[r2SCAN] rubidium potassium iodide RbKI₂ in Fm3̄m, No. 225: volume of the unit cell = 665.8 Å³, number of atoms in the cell = 16
[sX-LDA] ruthenium oxide RuO₄ in I4̄2m, No. 121: volume of the conventional unit cell = 140.2 Å³, number of atoms in the cell = 10